Ga2O3, Sn migration by the interstitial mechanism, β-phase, charge +4 / RPA+ on r²SCAN's orbitals (remark: r2SCAN's barrier changed by +0.36 eV from the smaller supercell to the larger, so it may not be converged in the cell's size; In r2SCAN a form with the displaced host atom further from the guest, or the host further rearranged, lies up to 0.5 eV below the lowest compact form; this method missed its lab check) / [0 0 1] migration barrier 1.12 eV
diamond-cubic germanium, As_i migration, charge state 0, unpaired electrons: 1 / RPA+ on HSE06's orbitals (remark: The program warned of gap_may_close and lost_moment) / migration energy barrier for 3D percolation 0.11 eV
α-quartz germanium oxide, C_i migration, charge state 0 / RPA+ on r²SCAN's orbitals (remark: this method missed its lab check) / [0 0 1] migration barrier 2.99 eV
SiC, Pd migration by the interstitial mechanism, 4H, charge 0 / hybrid DFT (HSE06) (remark: this method missed its lab check) / migration energy within the (0 0 1) plane 0.81 eV
wurtzite aluminum nitride, Co_i migration, charge state +1, unpaired electrons: 2 / DFT (r2SCAN) (remark: this method missed its lab check) / migration energy within the (0 0 1) plane 1.55 eV
zincblende boron nitride, Pd_i migration, charge state +2, unpaired electrons: 2 / CCSD(T) embedded in RPA+ (remark: If the spin changes on the way, to 0 unpaired electrons, the barrier in r2SCAN could be as low as 2.29 eV; In HSE06 the form with 0 unpaired electrons is 0.10 eV lower, and its own barrier is 2.36 eV; The program warned of lost_moment; The program warned of embedding_orbital_count_uncertain and lost_moment; this method missed its lab check) / migration energy barrier for 3D percolation 2.14 eV
zincblende gallium antimonide, N_i migration, charge state -1 / RPA+ on r²SCAN's orbitals (remark: r2SCAN's barrier changed by -0.35 eV from the smaller supercell to the larger, so it may not be converged in the cell's size; The final single points moved r2SCAN's barrier by +0.31 eV, so it depends on the k-points, or on which electronic state a run finds; r2SCAN's gap at that k-point is only 0.47 eV in one structure, and the RPA is unsure at small gaps; r2SCAN's own value at that k-point differs by 0.34 eV from that with the cell's usual sampling, so the defect's levels disperse or its state differs) / migration energy barrier for 3D percolation 1.18 eV
wurtzite gallium(III) nitride, Br_i migration, charge state +1 / hybrid DFT (HSE06) (remark: In r2SCAN a form with the displaced host atom further from the guest, or the host further rearranged, lies up to 0.2 eV below the lowest compact form) / migration barrier within the (0 0 1) plane 1.28 eV
Ga3Sr2Si (Fmmm), Ga_i migration, path: the easiest / r²SCAN on a learned potential's paths / diffusion energy barrier 0.59 eV
ordered BaZr0.5Ti0.5O3 (Fm-3m), O vacancy (V_O) diffusion, ion charge: -2, path: the easiest / r²SCAN on a learned potential's paths / diffusion energy barrier 0.69 eV
zincblende boron arsenide, Hf_i migration, charge state 0 / hybrid DFT (HSE06) (remark: this method missed its lab check) / migration energy barrier for 3D percolation 2.29 eV
fluorite-type calcium fluoride, Ni_i migration, charge state +2, unpaired electrons: 2 / RPA+ on HSE06's orbitals (remark: r2SCAN's value in the smaller cell, where this and the later corrections are taken, differs from the larger cell's by 0.29 eV; this method missed its lab check) / migration energy barrier for 3D percolation 2.19 eV